Cd2HgZr (P4/mmm, no. 123) / r²SCAN with the coupling to phonons / electronic heat capacity coefficient γ_el (r2SCAN functional): 10.28 mJ/(mol K²)